First-principles data

We ran r2SCAN on Cu2GdO4 [C2/c, monoclinic] and found that its M_tot is 0.00 μB per formula unit.
We ran HSEsol on Sc2ZrCo3 [P4/mmm] (remark: doubtful; another spin order may be lower) and found that its magnetic moment is 1.49 μB/formula unit.
We ran r2SCAN on LaNi4Ag [F-43m] and found that its M_tot per f.u. is 1.48 μ_B.
When CeGa3Pd2 [P6/mmm, hexagonal] is calculated with r2SCAN, the M_tot is 0.00 μB per formula unit.
We ran r2SCAN on Fe3Ga3Ge4 [Im-3m, cubic] and found that its M_tot per f.u. is 0.00 μ_B.
We ran HSE06 on LaNb7O19 [P321, trigonal] and found that its M_tot per f.u. is 0.00 μ_B.
We ran r2SCAN on CdF6SrZn [Cmc21, orthorhombic] and found that its net magnetic moment is 0.00 μB per formula unit.
We ran HSE06 on Al2B2Mn3 [Cmmm, orthorhombic] (remark: other calculations of this phase find no net moment) and found that its total spin moment is 4.21 μB/formula unit.
We ran r2SCAN on L21 MgNi2Sn and found that its magnetic moment is 0.00 μB per formula unit.
We ran r2SCAN on As4KZn2 [I4/mmm, tetragonal] and found that its magnetic moment is 0.00 μB/formula unit.
We ran r2SCAN on FeGa2Mn [Fm-3m, cubic] (remark: another spin order may be lower) and found that its magnetic moment per formula unit is 5.84 μB.
We ran PBEsol+SOC on Co3Ni5 [Cmmm, orthorhombic] and found that its M_tot per f.u. is 8.17 μ_B.
When Bi2InNiO6 [Pc, monoclinic] is calculated with r²SCAN+U, the M_tot is 0.00 μB per formula unit.
When B82-AlZr2 [P63/mmc, hexagonal] is calculated with r2SCAN, the total spin moment is 0.00 μB per formula unit.
When HSiZr2 [I4/mcm, tetragonal] is calculated with PBEsol, the magnetic moment is 0.00 μB per formula unit.
When AlF6RbV [Imma, orthorhombic] is calculated with r²SCAN+U, the net moment is 0.00 μB/formula unit.